r²SCAN+rVV10 predicts that glassy In₀.₄₆Sn₀.₂₉Si₀.₂₅Ox (remark: a learned potential made the glass) has a mass density (ρ) of 5.701 g/cc, an elastic modulus of 105.926 GPa, a mean number of nearest neighbours around a cation of 5.341, an average bond length of 2.028 Å and an E_form of -2.081 eV/atom.
DFT-r2SCAN predicts that Al₃O₇V in R3m has a calculated density of 3.37 g/cc, an E_hull (compound itself excluded from the hull) of 58 meV per atom and an energy of cohesion of 6.22 eV/atom.